DFT results

Calculations on Cu3Fe(PO4)4 (Pm) with hybrid DFT (HSE06) yield a largest magnitude of the magnetisation integrated over one Fe-centred atomic sphere of 4.00 Bohr magnetons. With hybrid DFT (HSE06), we obtain for potassium sesquioxide (K4(O2)3) (Cc) a largest magnitude of the magnetisation integrated over one O-centred atomic sphere of 0.27 Bohr magnetons.